Calculated properties

1. NpHfN$_{2}$Te (P2$_{1}$/m): r²SCAN E$_{form}$ -1.65 eV per atom
2. MgCo$_{2}$Mn$_{4}$O$_{12}$ (C2): r²SCAN+U+rVV10 E$_{form}$ -1.74 eV per atom
3. MoO(SO$_{4}$) (P2$_{1}$/m): r²SCAN+U E$_{form}$ -1.72 eV per atom
4. MgNi$_{2}$In (P4/mmm): MS-PBEl E$_{form}$ -0.17 eV per atom
5. Sn2Zn2SSe3 (R3m): GGA-PBEsol E$_{form}$ -0.43 eV per atom
6. Rb2NaVSe4 (Fddd): r²SCAN+rVV10 E$_{form}$ -1.18 eV per atom
7. Y3BiRu4O14 (R-3m): r²SCAN E$_{form}$ -2.15 eV per atom
8. sulvanite Cu$_{3}$VS$_{4}$: SCAN E$_{form}$ -0.71 eV per atom